PBEsol gives orthorhombic In1 Pt2 Zn1 (space group Pmmm) a longitudinal sound velocity v<sub>l</sub> (polycrystalline) of 4.082 km s⁻¹, an aggregate shear-wave velocity V<sub>S</sub> of 1.828 km s⁻¹ and a Debye temperature from elastic constants of 245.4 K.